HSE06 run on MgZnS2 (Pna21), temperature: 300 finished: highest principal lattice thermal conductivity at room temperature from the Peierls–Boltzmann equation with the HSE06 hybrid functional = 13.65 W m⁻¹ K⁻¹, average lattice thermal conductivity without isotope scattering at room temperature from the Boltzmann transport equation using HSE06 = 13.05 W m⁻¹ K⁻¹, four-phonon scattering rate normalized to the total rate for heat-carrying phonons at room temperature (BTE at the HSE06 level) = 8.0 %, Λ_50 at room temperature (phonon BTE, HSE06) = 169.4 nm, HSE06 lattice thermal conductivity in the a direction at room temperature from the phonon BTE = 11.76 W m⁻¹ K⁻¹, phononic thermal conductivity κ_ph parallel to the crystallographic b axis at room temperature from the BTE at the HSE06 level = 12.43 W m⁻¹ K⁻¹
r2SCAN run on Ca2Pb (Pnma) finished: G = 18.2 GPa, Young's modulus E = 45.7 GPa, Poisson's ratio (μ) = 0.25, D_calc = 4.88 g/cc, bulk modulus under hydrostatic loading = 29.3 GPa, A_U = 0.58
PET-OMat-S (machine-learned potential) run on Ba2IrPtIn4 (Amm2, no. 38), uniaxial strain ∥ [010]: +2%, transverse dimensions constant finished: strain energy = 2.649 meV/atom, uniaxial stress σ (positive in tension) = 1.528 GPa
r2SCAN run on C14 WBe2 (P6_3/mmc, no. 194) finished: nearest-neighbour Be–Be distance = 2.17 Å, NN W–Be separation = 2.60 Å
r2SCAN+rVV10 run on Ba2Au2AsP (P-6m2) finished: n(As 4p) per atom summed over filled states = 4.5, centre of gravity of the occupied As 4p states with respect to the Fermi energy = -3.08 eV, n(P 3p) per atom summed over filled states = 4.5, centre of gravity of the occupied P 3p states with respect to the Fermi energy = -3.13 eV
r2SCAN+rVV10 with HSE06 band edges run on CuAsO4 (C2/m, no. 12), cobalt atom occupying a copper lattice site (remark: further charges may be stable) finished: emission FWHM at room temperature for electron capture in charge state +1 = 0.29 eV
PET-OMat-S (machine-learned potential) run on LiIrSe2 (P-3m1, no. 164) finished: E_f = -0.6 eV per atom
r2SCAN+U+rVV10 run on Rb3TlV2Cl9 (C2/m, no. 12) finished: E_hull = 65 meV/atom, D_calc = 3.40 g/cc, formation energy with SOC = -1.754 eV per atom
HSE06 run on ScIn(AsO4)2 (I-4m2, no. 119), (110) facet, top layer 2 O, then ScAs, from the bulk band edges finished: surface EA = 4.7 eV
HSE06 run on SrTh2Te5 (I4/mcm, no. 140) finished: calculated minimum vertical gap between the valence and conduction bands = 0.43 eV
r2SCAN+rVV10 run on Cs3Ag2Br6 (I4/mmm, no. 139) finished: real part of the relative permittivity at 633 nm = 2.5, imaginary part of the dielectric function at 633 nm = 0.93
r2SCAN+U run on Ba2V2O5 (P4/mmm, no. 123) (remark: has imaginary modes) finished: largest imaginary phonon frequency = -430 1/cm
r2SCAN run on Nb5Rh6Cu (Immm) finished: E_f = -0.4 eV per atom
r2SCAN run on NbMoN (P4/nmm, no. 129) finished: lowest zone-center optical phonon frequency (negative if imaginary) = 141.7 1/cm
r2SCAN run on LaCuAsP (I4/mmm) finished: EFG V_zz (La) = 0.87 ×10²¹ V/m², quadrupole asymmetry parameter for lanthanum = 0.00, magnitude of the La quadrupole coupling constant = 4.32 MHz, highest pure quadrupole resonance frequency of lanthanum = 0.926 MHz, EFG V_zz (Cu) = 0.71 ×10²¹ V/m², quadrupole asymmetry parameter for copper = 0.00
LDA (VWN) run on CrMn2Pd (Fm-3m, no. 225) (remark: doubtful) finished: mean density of states in a window of roughly ±0.2 eV centred on E_F = 0.983 states/eV per atom, mean magnitude of the group velocity on the Fermi surface = 3.398 10⁵ m/s, degree of spin polarisation around E_F = -16.31 %, maximum site-projected spin moment = 3.555 μ_B